First-principles data

Formula	Symmetry	Case	Method	Result
SrPd$_{2}$Be$_{2}$	I4/mmm	wavelength: 633, thickness: 10	PBEsol, from the optical spectrum	plasma frequency ω$_{p}$ of the free electrons 4.73 eV
TiAl$_{4}$	Immm	(001) surface plane, 7.0 Å thick film	DFT (PBE)	workfunction 4.60 eV